We ran LDA on In3TaS4 (I-43m, no. 217) and found that its cell volume is 396.0 Å³ and its number of atoms in the cell is 16.
When KLaZrSnO6 (P-421m, no. 113) is calculated with PBEsol, the unit cell volume (Z = 2) is 269.3 Å³ and the volume per atom is 13.46 Å³.